DFT results

La₂CoCrO₆ (space group R3̄, #148) / r²SCAN+U / nearest-neighbour Co–O distance 1.93 Å / nearest-neighbour Cr–O distance 1.97 Å / nearest-neighbour La–O distance 2.42 Å
ScCoIn (space group Pnma, #62) / DFT-r2SCAN / nearest-neighbour Co–In distance 2.61 Å / nearest-neighbour Sc–Co distance 2.67 Å
TaCoCuGa (space group F4̄3m, #216) / DFT-r2SCAN / nearest-neighbour Co–Ga distance 2.58 Å / nearest-neighbour Ta–Co distance 2.58 Å / nearest-neighbour Ta–Cu distance 2.58 Å
NaPtNpO₆ (space group P3̄1c, #163) / DFT-r2SCAN / nearest-neighbour Pt–O distance 2.01 Å / nearest-neighbour Np–O distance 2.03 Å / nearest-neighbour Na–O distance 2.38 Å
Fr₂NiO₂ (space group I4/mmm, #139) / r²SCAN+U+rVV10 / nearest-neighbour Ni–O distance 1.69 Å / nearest-neighbour Fr–O distance 3.10 Å
MgPt₄Ga₂Al (space group R3̄m, #166) / DFT-r2SCAN / nearest-neighbour Pt–Al distance 2.44 Å / nearest-neighbour Pt–Ga distance 2.54 Å / nearest-neighbour Mg–Pt distance 2.81 Å
Sr₂YCu₂NiO₇ (space group Ima2, #46) / r²SCAN+U / nearest-neighbour Ni–O distance 1.84 Å / nearest-neighbour Cu–O distance 1.93 Å / nearest-neighbour Y–O distance 2.36 Å / nearest-neighbour Sr–O distance 2.43 Å
Ra₂CuO₃ (space group Immm, #71) / DFT-r2SCAN / nearest-neighbour Cu–O distance 1.91 Å / nearest-neighbour Ra–O distance 2.76 Å
YTa2Al4 (space group I4/mmm) / DFT-r2SCAN / NN Al–Al separation 2.66 Å / NN Ta–Ta separation 2.73 Å / nearest-neighbour Y–Al distance 2.97 Å
K₄P₂O₆·4H₂O (space group Cc, #9) / DFT-r2SCAN / nearest-neighbour H–O distance 0.98 Å / nearest-neighbour P–O distance 1.52 Å / nearest-neighbour K–O distance 2.68 Å
ZrCu2Zn9 (space group I41/amd) / DFT-r2SCAN / NN Zn–Zn separation 2.46 Å / nearest-neighbour Cu–Zn distance 2.49 Å / nearest-neighbour Zr–Zn distance 3.11 Å
CdIn₄As₄Se (space group R3m, #160) / r²SCAN+rVV10 / nearest-neighbour Cd–As distance 2.59 Å / nearest-neighbour In–As distance 2.62 Å / nearest-neighbour In–Se distance 2.62 Å
γ-chlorpropamide (C₁₀H₁₃ClN₂O₃S) / r²SCAN+rVV10 / nearest-neighbour H–N distance 1.02 Å / nearest-neighbour C–H distance 1.08 Å / nearest-neighbour C–O distance 1.24 Å / NN C–C separation 1.39 Å / nearest-neighbour O–S distance 1.44 Å / nearest-neighbour C–Cl distance 1.73 Å
HfCrZn₄ (space group F4̄3m, #216) / DFT-r2SCAN / NN Zn–Zn separation 2.50 Å / nearest-neighbour Cr–Zn distance 2.94 Å / nearest-neighbour Hf–Zn distance 2.94 Å
RuW2Te4 (space group P1) / r²SCAN+rVV10 / NN W–W separation 2.63 Å / nearest-neighbour Ru–Te distance 2.64 Å / nearest-neighbour W–Te distance 2.71 Å
La₂Ir (space group Cmc2₁, #36) / DFT-r2SCAN / nearest-neighbour La–Ir distance 2.80 Å